Calculated properties

Q: What does rev-vdW-DF2 give for PbI4 [R-3m]?
A: The net moment per formula unit is 0.00 μB.

Q: What does GGA-PBE give for rhombohedral HgIn [R-3m]?
A: The net moment per formula unit is 0.00 μB.

Task: estimate the r²SCAN+rVV10 result for orthorhombic zirconium diselenide [Pmmn].
Answer: net moment per formula unit 0.00 μB

Task: estimate the r²SCAN result for tetragonal La9YMg2 [P4/mmm].
Answer: net moment per formula unit 0.00 μB

Q: What does RPBE give for MnNiF4 [Cmmm]?
A: The net moment per formula unit is 3.0 μB.

Task: estimate the r²SCAN result for orthorhombic ZnGa5HfN7 [C222].
Answer: net moment per formula unit 0.00 μB

Task: estimate the r²SCAN result for BaWO4 [I-42m].
Answer: net moment per formula unit 0.00 μB

Task: estimate the GGA-PBE result for K3PdAs [Cmcm].
Answer: net moment per formula unit 0.00 μB

Task: estimate the r²SCAN+rVV10 result for hexagonal Cs2PdPb6 [P-62m].
Answer: net moment per formula unit 0.00 μB

Task: estimate the r²SCAN+rVV10 result for monoclinic Sc5Se6 [C2/m].
Answer: net moment per formula unit 0.00 μB

Task: estimate the r²SCAN result for MgNi2F6 [P42/mnm].
Answer: net moment per formula unit 0.00 μB

Q: What does r²SCAN+rVV10 give for Ag4Bi2O5 [Pnna]?
A: The net moment per formula unit is 0.00 μB.